DFT results

[r2SCAN] Zn3ScGaO6 (R3m): largest shear thickness coupling k2 = 0.7 %, largest clamped film e31f = 0.27 C/m², largest harvesting figure = 0.68 GPa
[r²SCAN+rVV10 and r²SCAN] tin diselenide (SnSe2) (No. 122): largest shear thickness coupling k2 = 0.8 %, largest clamped film e31f = 0.19 C/m², largest harvesting figure = 0.33 GPa
[r2SCAN] ZnTiSiO5 (Cc): largest shear thickness coupling k2 = 20.1 %, largest clamped film e31f = 1.30 C/m², largest harvesting figure = 8.1 GPa
[r2SCAN] AgHg2BS4 (No. 31): largest shear thickness coupling k2 = 5.8 %, largest clamped film e31f = 0.74 C/m², largest harvesting figure = 3.5 GPa
[r2SCAN] Yb4OCl6 (No. 186): largest shear thickness coupling k2 = 0.2 %, largest clamped film e31f = 0.08 C/m², largest harvesting figure = 0.08 GPa
[r2SCAN] AsPO5 (P212121): largest shear thickness coupling k2 = 0.1 %, largest clamped film e31f = 0.10 C/m², largest harvesting figure = 0.1 GPa
[r2SCAN] Cu2InBS4 (No. 82): largest shear thickness coupling k2 = 1.7 %, largest clamped film e31f = 0.31 C/m², largest harvesting figure = 1.0 GPa
[r2SCAN] SrMg2WN4 (Pmn21): largest shear thickness coupling k2 = 9.2 %, largest clamped film e31f = 0.90 C/m², largest harvesting figure = 8.8 GPa
[r²SCAN+rVV10 and r²SCAN] BaAg2GeSe2S2 (C2): largest shear thickness coupling k2 = 2.6 %, largest clamped film e31f = 0.27 C/m², largest harvesting figure = 0.58 GPa
[r2SCAN] ordered CuGaTe0.5S1.5 (No. 5): largest shear thickness coupling k2 = 0.0 %, largest clamped film e31f = 0.05 C/m², largest harvesting figure = 0 GPa
[r2SCAN] aluminium phosphate (AlPO4) (No. 4): largest shear thickness coupling k2 = 2.4 %, largest clamped film e31f = 0.17 C/m², largest harvesting figure = 0.82 GPa
[r²SCAN+rVV10 and r²SCAN] BaZnGeSe4 (No. 40): largest shear thickness coupling k2 = 1.2 %, largest clamped film e31f = 0.14 C/m², largest harvesting figure = 0.27 GPa
[r²SCAN+U and HSE06] V3Mo(PO4)6 (No. 1): largest shear thickness coupling k2 = 0.3 %, largest clamped film e31f = 0.23 C/m², largest harvesting figure = 0.4 GPa
[r²SCAN+rVV10 and r²SCAN] InAlTe3 (No. 9): largest shear thickness coupling k2 = 1.0 %, largest clamped film e31f = 0.20 C/m², largest harvesting figure = 0.37 GPa
[r2SCAN] TiFeIrAl (No. 216): largest shear thickness coupling k2 = 0.8 %, largest clamped film e31f = 0.73 C/m², largest harvesting figure = 1.3 GPa
[r²SCAN+rVV10 and r²SCAN] K6HgSe4 (No. 186): largest shear thickness coupling k2 = 13.5 %, largest clamped film e31f = 0.47 C/m², largest harvesting figure = 2.8 GPa
[r2SCAN] gallium(III) sulfide (Ga2S3) (No. 44): largest shear thickness coupling k2 = 3.4 %, largest clamped film e31f = 0.26 C/m², largest harvesting figure = 0.88 GPa
[r2SCAN] zinc sulphide (ZnS) (No. 186): largest shear thickness coupling k2 = 0.3 %, largest clamped film e31f = 0.14 C/m², largest harvesting figure = 0.3 GPa
[r2SCAN] SrPdWO6 (No. 149): largest shear thickness coupling k2 = 1.2 %, largest clamped film e31f = 0.44 C/m², largest harvesting figure = 1.3 GPa
[r2SCAN] Li2TaNbO6 (R3): largest shear thickness coupling k2 = 40.5 %, largest clamped film e31f = 3.82 C/m², largest harvesting figure = 36.5 GPa
[r²SCAN+U and HSE06] CaFeV(P2O7)2 (No. 1): largest shear thickness coupling k2 = 7.7 %, largest clamped film e31f = 0.67 C/m², largest harvesting figure = 5.7 GPa
[r2SCAN] SrZnOS (P63mc): largest shear thickness coupling k2 = 5.6 %, largest clamped film e31f = 0.60 C/m², largest harvesting figure = 4.5 GPa
[r2SCAN] SrZnB2O5 (No. 5): largest shear thickness coupling k2 = 9.8 %, largest clamped film e31f = 0.71 C/m², largest harvesting figure = 7.7 GPa
[r²SCAN+U and HSE06] CaMn2(P2O7)2 (No. 1): largest shear thickness coupling k2 = 14.5 %, largest clamped film e31f = 0.87 C/m², largest harvesting figure = 10.5 GPa